DFT results

According to r2SCAN+rVV10, CdInSbTe (R3m) has a volume per atom of 35 Å³/atom.
At the hybrid DFT (HSE06) level, the (001) surface of Ba2BiO4 (P1) (ending in O over O, 2 Ba and O, from the bulk band edges) shows a surface electron affinity (EA) of 2.1 eV.
According to r2SCAN+rVV10 with HSE06 band edges, O vacancy in C6H4N4O3Zn (P21/c) (site 4e at 0.29 0.55 0.7, in equilibrium with the phases into which the crystal would decompose) (remark: further charges may be stable; Its formation energy is below zero at every Fermi level, so either the crystal takes up this defect in bulk, or a competing phase that would limit it isn't listed) has a formation energy (charge 0, Fermi level at VBM) of -1.69 eV.
According to DFT (r2SCAN), GaZr2MoN5 (C2/m) has a maximum local moment m_max of 0.36 Bohr magnetons, a saturation magnetization of 0.00 T, a modulus of the electron spin polarization P(E_F) of 0.00 % and a magnetic energy difference ΔE = E_other − E_FM (lowest-energy other order) of -23 meV per magnetic atom.
At the DFT (r2SCAN) level, Ca2ZnAl (Amm2) shows a volume per atom of 27 Å³/atom.
According to DFT (r2SCAN), ZrNbSi (Pnma) has a colour parameter L* of 77, an a* of 0.00, a b* coordinate in CIELAB colour space of 4 and a chroma C* of 4.
At the MACE-MPA-0 (machine-learned potential) level, Ru2FeAl (Fm-3m) ((110) in-plane biaxial strain of +0.8%) (remark: not the ground state) shows a strain energy per atom of 2.236 meV atom⁻¹ and a mean in-plane normal stress in the tension-positive convention of 3.273 GPa.
According to DFT (r2SCAN), PdCu5Al2 (P-4m2) has a magnetic moment per atom of 0.0 μB per atom.
At the vdW-DF2 level, ZrNb3Al2C2 (P3m1) shows a density of states N(E) averaged over approximately E_F ± 0.2 eV of 0.443 states/eV per atom.
At the DFT (r2SCAN) level, C49-TiSi2 on InAs(110) shows an interfacial energy γ of 0.67 J/m².
At the HSE06 with spin–orbit coupling level, Pd3Bi2Se2 (C2/m) shows a σ/τ in the direction of maximum conductivity at zero doping and T = 300 K of 270 ×10¹⁸ per Ω m s, a σ/τ in the direction of maximum conductivity at zero doping and T = 600 K of 270 ×10¹⁸ per Ω m s, a σ/τ in the direction of maximum conductivity at zero doping and T = 900 K of 260 ×10¹⁸ per Ω m s, an undoped conductivity-to-relaxation-time ratio in the second most conductive principal direction at 300 K of 190 ×10¹⁸ per Ω m s, an undoped conductivity-to-relaxation-time ratio in the second most conductive principal direction at 600 K of 180 ×10¹⁸ per Ω m s and an undoped conductivity-to-relaxation-time ratio in the second most conductive principal direction at 900 K of 180 ×10¹⁸ per Ω m s.
According to WC, CsNa2CuO2 (I4/mmm) (remark: doubtful) has a hole effective mass (harmonic mean over directions) of 2.660 m₀.
At the hybrid DFT (HSE06) level, AgAlCr4S8 (F-43m) shows a computed band gap of 2.4 eV.
According to DFT (r2SCAN), BaRh2In (R-3m) has a Rh–In nearest-neighbor distance of 2.69 Å and a Ba–Rh nearest-neighbor distance of 2.95 Å.
At the DFT (r2SCAN) level, a configurationally random alloy of GaPAs (As content 75%) (P63mc) shows an average gallium–phosphorus nearest-neighbour (NN) separation of 2.38 Å and an average gallium–arsenic nearest-neighbour (NN) separation of 2.45 Å.
According to hybrid DFT (HSE06), Zr2AgCd (P4/mmm) has a lowest zone-center optical phonon frequency (negative if imaginary) of 90.96 cm^-1.
At the DFT (r2SCAN) level, Fe2TaSn (Fm-3m) shows a DOS at the Fermi level of 0.31 per eV per atom.
According to DFT (r2SCAN), Ca2RhO3 (Immm) has a colour parameter L* of 44, an a* of 0.00, a b* coordinate in CIELAB colour space of -4 and a chroma C* of 4.
At the DFT (r2SCAN) level, Rb4CaPu3O12 (Im-3m) shows a volume per atom of 16 Å³/atom.
According to HSE06 with spin–orbit coupling, GaSb/InP0.5625Sb0.4375 on GaSb(001) has a conduction band lineup (InP0.5625Sb0.4375 measured from GaSb) of -0.413 eV, a valence band lineup (GaSb measured from InP0.5625Sb0.4375) of 0.337 eV, a computed energy gap of GaSb of 0.589 eV and a computed energy gap of InP0.5625Sb0.4375 of 0.513 eV.
According to DFT (r2SCAN), CaPdZn2Ga (Imm2) has a Ca 3d partial density of states at the Fermi level per eV per Ca atom of 0.44, a Pd 4d partial density of states at the Fermi level per eV per Pd atom of 0.22, a Zn 3d partial density of states at the Fermi level per eV per Zn atom of 0.011, a Ga 4s partial density of states at the Fermi level per eV per Ga atom of 0.058 and a Ga 4p partial density of states at the Fermi level per eV per Ga atom of 0.66.
At the DFT (r2SCAN) level, CaBiO2At (I4mm) shows a formation energy from the elements of -1.9 eV/atom.
According to SOGGA, Co2NiCu (P21/m) has a magnetic moment per atom of 0.9 μB per atom.
According to PET-OMat-S (machine-learned potential), a sheet of Pb2SSe (remark: without LO-TO splitting) has a highest Γ-point phonon frequency of 236 cm^-1.
At the r2SCAN+rVV10 level, C10H14N4O4S (Fdd2) shows a bulk modulus B_0 of 20 GPa.
According to DFT (r2SCAN), Y2NiSn6 (Cmmm) has a Ni–Sn nearest-neighbor distance of 2.67 Å, a shortest Sn–Sn distance of 2.93 Å and an Y–Sn nearest-neighbor distance of 3.17 Å.
At the DFT (r2SCAN) level, Fe3PtAs8 (P2/m) shows a bulk modulus B_0 of 110 GPa.
According to r2SCAN+rVV10 with HSE06 band edges, 1L-GaSe/Co (10-10) (remark: this method failed a lab check: a barrier's change between two contacts, against spectra) has an n-type barrier height of 0.759 eV and a p-type barrier height of 2.229 eV.
According to DFT (r2SCAN), MgPdSn (F-43m) has a ħω_p of 7.60 eV, a Fermi-surface rms average of v_F of 10.5 ×10⁵ m/s and a ρλ of 9.14 ×10⁻¹⁶ Ω m².
According to r2SCAN+U, Lu2CrTaO7 (Imma) has a maximum local moment m_max of 2.46 Bohr magnetons, a saturation magnetization of 0.00 T and a magnetic energy difference ΔE = E_other − E_FM (lowest-energy other order) of -1 meV per magnetic atom.
At the DFT-LDA level, the (100) Mg2Zn2Al surface (P4/mbm) (6.6 Å thick layer) (remark: doubtful: it includes the strain energy of another functional's geometry) shows a γ_surf of 1.1 J/m².
According to DFT (r2SCAN), BaSr2LaRh (P4/mmm) has a ⟨ε_2^inter⟩ (800–2500 nm) of 25.